L12 Ni3Sn, biaxially strained by +3% in the (001) plane by HSE12 → lowest optical-branch frequency at the BZ center (negative for an imaginary mode) 121.4 cm⁻¹